formula	space group	case	method	defect formation enthalpy ΔH_f [eV]
orthorhombic Rh₂B	Pnma	neutral V_{Rh}, 4c site (0.12, 0.25, 0.6), under Rh-rich conditions	DFT (r2SCAN)	1.21